crystal	symmetry	theory	result
Sn2SbO6	P42/mnm	r²SCAN	Sb 5p orbital occupancy per atom 1.2; centre of gravity of the occupied Sb 5p states with respect to the Fermi energy -7.47 eV; O 2p orbital occupancy per atom 5.0; centre of gravity of the occupied O 2p states with respect to the Fermi energy -5.72 eV
ClS2SbSn	P21/m, monoclinic	r²SCAN+rVV10	effective mass of electrons along the crystallographic b axis 0.11 m₀; me*[100] 3.5 m₀; effective mass of electrons along the ab-plane normal 27 m₀